DFT results

Task: estimate the PET-OMat-S (machine-learned potential) result for Ba2BiTaO6 (space group P4/mmm).
Answer: conventional cell volume (10 atoms) 163.4 Å³ and volume per atom 16.34 Å³

Task: estimate the DFT (r2SCAN) result for SrNiIn6 (space group P4/mmm).
Answer: volume of the unit cell (8 atoms) 199.2 Å³

Task: estimate the DFT (PBEsol) result for BaPb2 (space group P-3m1).
Answer: volume of the conventional unit cell 109.0 Å³, number of atoms in the cell 3 and volume per atom 36.33 Å³

Q: What does MACE-MPA-0 (machine-learned potential) give for Nb2ZnAl3 (space group R-3m)?
A: The unit cell volume (hexagonal axes, Z = 3) is 284.0 Å³ and the volume per atom is 15.78 Å³.

Q: What does DFT (r2SCAN) give for LaYInCd (space group F-43m)?
A: The unit cell volume is 457.5 Å³, the number of atoms in the cell is 16 and the volume per atom is 28.59 Å³.

Task: estimate the PET-OMat-S (machine-learned potential) result for full-Heusler Co2FeSi.
Answer: cell volume (Z = 4) 177.3 Å³ and volume per atom 11.08 Å³

Q: What does rev-vdW-DF2 give for TiSnS4 (space group P-3m1)?
A: The conventional cell volume is 126.7 Å³ and the number of formula units Z is 1.

Task: estimate the MACE-MPA-0 (machine-learned potential) result for Nb3PbO6 (space group P6_322).
Answer: unit cell volume 291.6 Å³ and number of formula units Z 2